{"formula": "triclinic ScPSe2S2", "sg": "P-1", "xc": "r2SCAN+rVV10", "shear modulus [GPa]": 15.1, "Young's modulus [GPa]": 38.1, "Poisson ratio": 0.26, "density [g/cm³]": 3.56, "hydrostatic bulk modulus [GPa]": 22.7, "universal anisotropy index": 3.3}
{"formula": "NiCr2O4", "sg": "I41/amd", "xc": "r2SCAN+U", "mean Bader charge (Ni) [e]": 1.33, "mean Bader charge (Cr) [e]": 1.85, "mean Bader charge (O) [e]": -1.26}